Formula & Symmetry & Case & Method & Remark & Charge-state transition level (4+/2+) referenced to the VBM [eV] & Charge-state transition level (4+/2+) under the CBM [eV] & Charge-state transition level (2+/+) referenced to the VBM [eV] & Charge-state transition level (2+/+) under the CBM [eV] & Charge-state transition level (+/0) referenced to the VBM [eV] & Donor ionization energy (+/0) [eV] \\
\hline
ZrO2 & P42/nmc & interstitial Pd & r²SCAN with HSE06 band edges & further charges may be stable & 2.11 & 3.60 & 2.98 & 2.72 & 3.22 & 2.48 \\